Computed values

r2SCAN+rVV10 predicts that InTiTe2 (space group R3m) has a centroid of the occupied Te 5s PDOS (E_F = 0) of -11.75 eV, an electron occupation of the 5p subshell per tellurium atom of 4.5 and a centroid of the occupied Te 5p PDOS (E_F = 0) of -3.34 eV.

SCAN gives Y3GaN (space group Pm-3m) a formation enthalpy of -1.14 eV atom⁻¹.

HSE06 with spin–orbit coupling predicts that mobile holes (h⁺) in In3SbS6 (space group P2_1/m) has a (S²σ/τ)_max at T = 300 K of 8.6 ×10¹⁰ W/(m K² s), a (S²σ/τ)_max at T = 600 K of 16 ×10¹⁰ W/(m K² s) and a (S²σ/τ)_max at T = 900 K of 21 ×10¹⁰ W/(m K² s).

r2SCAN+D3(BJ) gives Rb2Sb2STe2Se (space group P1) (remark: doubtful: it includes the strain energy of another functional's geometry) a formation enthalpy of -0.70 eV atom⁻¹.

r2SCAN+rVV10 with HSE06 band edges predicts that Gd2BiO2(001) (I4/mmm) on a copper gallium oxide (01-12) (R-3m) substrate (remark: this method failed a lab check: a barrier's change between two metals on one substrate; 4f levels left out) has an n-type Schottky barrier of 0.01 eV and a p-type Schottky barrier of 2.43 eV.

r2SCAN+U predicts that FeRh15O24 (space group P1) has a mass density of 8.12 g/cm^3 and a formation energy ΔE_cp relative to the most competing phases of 10 meV atom⁻¹.

DFT (r2SCAN) predicts that SrY2Si3O10 (space group P-1) has a mass density of 4.11 g/cm^3, a formation energy ΔE_cp relative to the most competing phases of -5 meV atom⁻¹ and an atomization energy per atom of 6.72 eV atom⁻¹.

r2SCAN+rVV10 shifted to the HSE06 gap gives CdCl2 (space group R-3m) an energy at which direct absorption first reaches 1 per micrometre of 5.17 eV, a calculated energy difference ΔE (absorption onset minus band gap) of 0.25 eV, an energy at which direct absorption first reaches 10 per micrometre of 5.85 eV, an α_direct at λ = 589 nm of 0.00 per μm and an ideal solar conversion efficiency of a 0.5 micron thick PV cell without phonon-assisted absorption of 0.0 %.

r2SCAN+rVV10 gives the magnesium(10-10)/ML WSi2N4 contact an unrelaxed work of adhesion of 0.235 J/m^2, a vertical distance between the monolayer and the surface of 3.495 angstrom, a work function Φ of the contact of 3.678 eV and a ΔE_vac on adding the sheet of -0.380 eV.

DFT-PBEsol gives SrInGe (space group C2/m) a frequency of the lowest Γ-point optical mode (negative values denote imaginary frequencies) of 54.79 cm^-1, an electron-phonon coupling strength λ of 0.367 and an electron mean free path at 300 K of 9.226 nm.

r2SCAN+rVV10 with HSE06 band edges gives a Ba5Nb4O15(0001) (P-3m1)/silica(101) (P4_12_12) junction a ΔE_v (Ba5Nb4O15 relative to SiO2) of 3.68 eV and a ΔE_c (Ba5Nb4O15 relative to SiO2) of 0.229 eV.

DFT (r2SCAN) predicts that La6Mg5Ga (space group Cmmm) has a formation enthalpy of -0.21 eV atom⁻¹.

rVV10 gives a (0001) film of Ba2NiF6 (about 9 Å thick (on the ordered crystal's own axes), with Sr for the outermost Ba) an electron affinity χ of 2.85 eV.

r2SCAN with spin–orbit coupling predicts that electron carriers in benitoite-type BaTiSi3O9 (remark: The electrons are so heavy that they may hop rather than move in bands, which the calculation assumes) has a Seebeck coefficient at 300 K and a carrier concentration of 1e+18 cm⁻³ of -824 μV/K, a Seebeck coefficient at 300 K and a carrier concentration of 1e+19 cm⁻³ of -626 μV/K, a Seebeck coefficient at 300 K and a carrier concentration of 1e+20 cm⁻³ of -428 μV/K and a Seebeck coefficient at 300 K and a carrier concentration of 1e+21 cm⁻³ of -232 μV/K.

r2SCAN+rVV10 predicts that GdYBr6 (space group C2) has an exfoliation energy (E_exf) of 10.0 meV/Å^2, an exfoliation energy of 55 meV atom⁻¹, a monolayer ionization potential of 7.88 eV and an E_vac − E_CBM (monolayer) of 4.21 eV.

DFT (r2SCAN) gives Gd2Si2O7 (space group P21/c) a modulus of rigidity of 59.7 GPa, an elastic modulus of 157 GPa, a Poisson's coefficient ν of 0.31, a mass density of 5.47 g/cm^3, a bulk modulus under hydrostatic loading of 136 GPa and a universal anisotropy index (5G_V/G_R + K_V/K_R − 6) of 1.4. Experiment gives Gd2Si2O7 (phase not stated) a density of 5.34 g/cm³.